crystal; case; method; remark; result
Ti2N on AlGaSb2(110); -; r²SCAN with HSE06 band edges; this method failed its lab check; "electron barrier 0.51 eV; hole barrier 0.34 eV"
interface between Y3Ge5(0001) and Ge(111); -; r²SCAN; "an idealized interface; this method failed its lab check"; "electron barrier -0.07 eV; hole barrier 0.43 eV"
Bi(0001) on TiO2(101) (anatase structure); -; r²SCAN+rVV10 with HSE06 band edges; -; electron barrier 0.299 eV
TiSi/Si(111) contact, with Pt segregated at the interface; -; r²SCAN with HSE06 band edges; this method failed its lab check; "electron barrier 0.46 eV; hole barrier 0.66 eV"
ScGe/Ge(110) contact; -; r²SCAN with HSE06 band edges; -; "electron barrier 0.60 eV; hole barrier 0.06 eV"
tetragonal Ta3B2(111)/monoclinic HgCdO2(11-1) interface; -; r²SCAN+rVV10 with HSE06 band edges; this method failed a lab check: a barrier's change between two metals on one substrate; "electron barrier -0.15 eV; hole barrier 2.00 eV"
hexagonal YSi2(10-11)/trigonal Ge2Sb2Te5(0001) interface; -; r²SCAN+rVV10 with HSE06 band edges; this method failed a lab check: a barrier's change between two metals on one substrate; "electron barrier -0.11 eV; hole barrier 0.44 eV"
cubic FeRh(100)/B1 MgO(100) interface; -; r²SCAN+rVV10 with HSE06 band edges; this method failed a lab check: a barrier's change between two metals on one substrate; "electron barrier 2.93 eV; hole barrier 3.77 eV"
Pt/GaAs junction, Pt(001) on GaAs(001), with S_As at the interface; 1.56·10¹⁴ at./cm²; r²SCAN; "an idealized interface; this method failed its lab check on Si and Ge"; "electron barrier 0.39 eV; hole barrier 0.57 eV"
Pm-3m LaZn(111) on P-4m2 CdZnTe2(001) [zincblende (100)], fit 4; -; r²SCAN+rVV10 with HSE06 band edges; this method failed a lab check: a barrier's change between two metals on one substrate; "electron barrier 0.00727 eV; hole barrier 1.52 eV"
cubic ZrC(100)/B1 HoN(100) interface, fit 2; -; r²SCAN+rVV10 with HSE06 band edges; "this method failed a lab check: a barrier's change between two metals on one substrate; 4f levels left out"; "electron barrier 0.293 eV; hole barrier 0.536 eV"
cubic ScSe(100)/antifluorite K2S(110) interface, fit 2; -; r²SCAN+rVV10 with HSE06 band edges; this method failed a lab check: a barrier's change between two metals on one substrate; "electron barrier 0.234 eV; hole barrier 3.12 eV"
Pt3Sn/ZnO(000-1) contact; -; r²SCAN with HSE06 band edges; this method failed its lab check; "electron barrier -0.25 eV; hole barrier 2.75 eV"
cubic LaRh2(111)/tetragonal HgCdTe2(001) [zincblende (100)] interface; -; r²SCAN+rVV10 with HSE06 band edges; this method failed a lab check: a barrier's change between two metals on one substrate; "electron barrier -0.285 eV; hole barrier 0.717 eV"
orthorhombic FeAl6(100)/tetragonal AgInS2(101) interface; -; r²SCAN+rVV10 with HSE06 band edges; this method failed a lab check: a barrier's change between two metals on one substrate; "electron barrier 0.05 eV; hole barrier 1.40 eV"
Ni2In3 on Ge(111); -; r²SCAN with HSE06 band edges; this method failed its lab check; "electron barrier 0.71 eV; hole barrier -0.05 eV"
Re(0001) coating on LaGaO3(120) (orthorhombic perovskite structure); -; r²SCAN+rVV10 with HSE06 band edges; the interface didn't stay intact; electron barrier 2.25 eV
cubic ScAs(100)/trigonal Cs2PtC2(10-10) interface; -; r²SCAN+rVV10 with HSE06 band edges; this method failed a lab check: a barrier's change between two metals on one substrate; "electron barrier 1.33 eV; hole barrier 0.183 eV"
Pt(100)/1L-antimonene junction; -; r²SCAN+rVV10 with HSE06 band edges; this method failed a lab check: a barrier's change between two contacts, against spectra; "electron barrier 0.985 eV; hole barrier 0.484 eV"
Pbcn W2C(010) on Pnnm RuAs2(010); -; r²SCAN+rVV10 with HSE06 band edges; this method failed a lab check: a barrier's change between two metals on one substrate; "electron barrier 0.0193 eV; hole barrier 0.979 eV"
H-phase Ti2AlN(0001)/tetragonal SnO2(100) interface; -; r²SCAN+rVV10 with HSE06 band edges; this method failed a lab check: a barrier's change between two metals on one substrate; "electron barrier -0.531 eV; hole barrier 3.38 eV"
IrSn2/InGaP2(001) contact; -; r²SCAN with HSE06 band edges; this method failed its lab check; "electron barrier 0.97 eV; hole barrier 0.76 eV"
P-for-Si substitution at the TiSi2(111)/Si(001) interface, TiSi2 in the C54 phase; 1.12·10¹⁴ at./cm²; HSE; "an idealized interface; the same calculation in r2SCAN failed its lab check"; "electron barrier 0.44 eV; hole barrier 0.71 eV"
PdAs2/Ge(111) contact; -; r²SCAN with HSE06 band edges; this method failed its lab check; "electron barrier 0.57 eV; hole barrier 0.08 eV"
WP2/c-BN(001) contact; -; r²SCAN with HSE06 band edges; this method failed its lab check; "electron barrier 3.62 eV; hole barrier 2.16 eV"
PtAl2 on ZnSe(001); -; r²SCAN with HSE06 band edges; this method failed its lab check; "electron barrier 0.97 eV; hole barrier 1.32 eV"
FeB-type ZrGe(010)/monoclinic Ta2O5(100) interface; -; r²SCAN+rVV10 with HSE06 band edges; this method failed a lab check: a barrier's change between two metals on one substrate; "electron barrier 0.35 eV; hole barrier 4.33 eV"
Nb(110) coating on ThO2(111) (fluorite structure); -; r²SCAN+rVV10 with HSE06 band edges; -; electron barrier 1.64 eV
1T-TaS2/1L-α-In2Se3 (tetrahedral In down) junction; -; r²SCAN+rVV10 with HSE06 band edges; this method failed a lab check: a barrier's change between two contacts, against spectra; "electron barrier 1.157 eV; hole barrier 0.38 eV"
hexagonal TaSi2(10-11)/tetragonal ZnGa2S4(100) interface; -; r²SCAN+rVV10 with HSE06 band edges; this method failed a lab check: a barrier's change between two metals on one substrate; "electron barrier 1.55 eV; hole barrier 2.02 eV"
cubic YIr2(111)/trigonal Ge2As2Te5(0001) interface; -; r²SCAN+rVV10 with HSE06 band edges; this method failed a lab check: a barrier's change between two metals on one substrate; electron barrier 0.02 eV
Re(0001) coating on LaAlO3(10−10) (rhombohedral perovskite structure); -; r²SCAN+rVV10 with HSE06 band edges; -; electron barrier 1.84 eV